Simulation summary

Sc5Si2Te2 [Cmce] by r²SCAN => highest magnetic moment on any atom 0.39 μB, magnetization 0.12 T, magnitude of the spin polarisation P at the Fermi energy 6 %
AlTi3O8 [Pmmn] by HSE06 (remark: the magnetic order is undecided) => highest magnetic moment on any atom 0.69 μB, magnetization 0.09 T, energetic preference for ferromagnetism over the lowest-lying alternative ordering 0.0 meV per magnetic atom